derived from perturbation theory for the dielectric response (r2SCAN) run on WMoO6 (space group P1) finished: largest principal refractive index = 2.49, largest principal Born charge of Mo = 9.45 e
derived from perturbation theory for the dielectric response (r2SCAN) run on TlScO2 (space group R-3m) finished: largest principal refractive index = 2.99, largest principal Born charge of Sc = 4.35 e
derived from perturbation theory for the dielectric response (r2SCAN) run on RbCdSbTe3 (space group Cmc21) finished: largest principal refractive index = 3.60, mean Born charge of Sb = 5.07 e
derived from perturbation theory for the dielectric response (r2SCAN) run on TlPbPS4 (space group Pnma) finished: largest principal refractive index = 2.61, mean Born charge of Pb = 3.68 e
derived from perturbation theory for the dielectric response (r2SCAN) run on CaPbCu2Te3 (space group Pnma) finished: largest principal refractive index = 3.69, mean Born charge of Pb = 4.72 e
derived from perturbation theory for the dielectric response (r2SCAN) run on PbBi2Po2S2 (space group R-3m) finished: largest principal refractive index = 4.71, mean Born charge of Pb = 5.06 e
derived from perturbation theory for the dielectric response (r2SCAN) run on ScI3Cl2 (space group C2/m) finished: largest principal refractive index = 2.74, largest principal Born charge of Sc = 5.56 e
derived from perturbation theory for the dielectric response (r2SCAN) run on Pb5Po3Se2 (space group R-3m) finished: largest principal refractive index = 5.19, mean Born charge of Pb = 5.82 e
derived from perturbation theory for the dielectric response (r2SCAN) run on KCuZrS3 (space group Cmcm) finished: largest principal refractive index = 2.95, largest principal Born charge of Zr = 7.74 e
derived from perturbation theory for the dielectric response (r2SCAN) run on HfSe2Cl2 (space group C2/m) finished: largest principal refractive index = 2.59, largest principal Born charge of Hf = 5.10 e
derived from perturbation theory for the dielectric response (r2SCAN) run on Zr2MoO6F2 (space group Cmm2) finished: largest principal refractive index = 2.35, largest principal Born charge of Zr = 7.56 e
derived from perturbation theory for the dielectric response (r2SCAN) run on AgPb2InS4 (space group C2/m) finished: largest principal refractive index = 3.41, mean Born charge of In = 4.40 e